Calculated properties

crystal, space group, case, theory, result
orthorhombic Al3 Ga4 Th2, Cmce, -, "the bands' velocities (r2SCAN, with PBEsol's spin-orbit correction)", r2SCAN plasma energy including any spin-orbit correction 3.74 eV
SnSbTe2, R-3m, no spin, DFT (r2SCAN), mass density 6.23 g cm⁻³; energy of cohesion 2.70 eV/atom; DOS at E_F 0.241 per eV per atom
orthorhombic Nb4 Ru3 V1, Cmmm, -, DFT (PBEsol), formation energy from the elements -0.23 eV/atom
hexagonal C2 In1 Nb4 Si1, P-6m2, -, DFT (r2SCAN), Bader partial charge averaged over Nb sites 1.29 e; Bader partial charge averaged over In sites -0.53 e; Bader partial charge averaged over Si sites -0.91 e; Bader partial charge averaged over C sites -1.86 e